First-principles data

Q: What does r²SCAN+rVV10 give for BrClGdH (P$\bar{3}$m1)?
A: The unsigned quadrupole coupling constant (QCC) of H is 0.035 MHz, the highest-frequency H NQR line is 0.026 MHz, the main component V$_{zz}$ of the EFG tensor at Br is 4.08 ×10²¹ V/m², the bromine electric field gradient (EFG) asymmetry parameter is 0.00, the unsigned quadrupole coupling constant (QCC) of Br is 30.5 MHz and the highest-frequency Br NQR line is 15.2 MHz.